Simulation summary

SmOI [P4/nmm] by DFT (PBE) → atomic volume 28.2 Å³ per atom
AgLi3Br4 [Pm-3m] by DFT (PBEsol) → static dielectric constant ε0 16.8
Al2Hf5C3 [R-3m], -2.4% biaxial strain in the (0001) plane by DFT (PBE) (remark: doubtful) → density of states within about 0.2 eV of the Fermi energy 0.266 states/eV per atom
B2 ScAl [Pm-3m] by r2SCAN meta-GGA → ρ_calc 3.12 g/cm3, atomisation energy per atom 4.28 eV atom⁻¹, DOS at EF 0.36 per eV per atom
La2Th [P-3m1] by linear response in PBEsol → electron-phonon coupling strength 1.68
Ba2GeI6 [P-3] by r2SCAN+rVV10 → net magnetic moment μ 0.00 Bohr magnetons per atom
InCuO2 [I-42d] by DFT (PBEsol) → ρ_calc 6.371 g/cm3, average distance from each atom to its closest neighbor 2.063 angstrom, a-axis lattice constant 4.697 angstrom, unit-cell parameter c 9.941 angstrom, O-site bond length averaged over the 4 nearest neighbours 2.074 angstrom
Si3P2 [C2/m] by HSE06 hybrid DFT → theoretical minimum direct band gap 1.71 eV
ZnCd3Se4 [P-43m] by the Wannier-Mott model (on r2SCAN's masses and permittivity) → exciton radius in the hydrogenic Wannier-Mott model 47.4 angstrom, Wannier–Mott exciton Rydberg energy Ry* 0.023 eV
Pt2MgLiSb2 [R3m] by r2SCAN meta-GGA → hyperbolic window width ΔE 0.00 eV, C*ab 57, L* value 84, a* value 1, CIE b* 57, minimum ħω_p over polarizations 6.46 eV
Cu3Y3Sb4 [I-43d] by r2SCAN, harmonic → ω_upper/ω_lower of the lowest phonon gap (r2SCAN, 1 if none) 1, highest phonon frequency calculated with r2SCAN 207 cm^-1, r2SCAN frequency of the lowest optical mode at Γ (negative values denote imaginary frequencies) 77 cm^-1, centroid of the Sb-projected phonon DOS calculated with r2SCAN 124 cm^-1, r2SCAN rms vibrational amplitude of Sb per Cartesian direction at 298 K 0.076 angstrom, r2SCAN rms vibrational amplitude of Sb per Cartesian direction at 0 K 0.0354 angstrom
Cs2PbF6 [Fm-3m] by r2SCAN meta-GGA → ρ_calc 4.93 g/cm3, energy relative to the most stable decomposition products 30 meV/atom, atomisation energy per atom 3.68 eV atom⁻¹
Cu2Zr3 [I4/mmm] by DFT-LDA → theoretical bandgap energy 0.00 eV
RhU2C2 [I4/mmm] by r2SCAN meta-GGA → shear modulus G 55 GPa, Young's modulus 149 GPa
BiSc2LaO6 [R3], substitutional Zr impurity at the Sc site (site 2 of 2), 12.5% Zr by DFT (PBEsol) → a-axis lattice constant 5.746 angstrom, unit-cell parameter c 14.03 angstrom, average nearest-neighbor distance at the 6-coordinate dopant site 2.093 angstrom, lattice volume change on a per-atom basis 0.056 %
TcVO4 [I41md] by r2SCAN+U (remark: the magnetic order is undecided) → net magnetic moment μ 0.67 Bohr magnetons per atom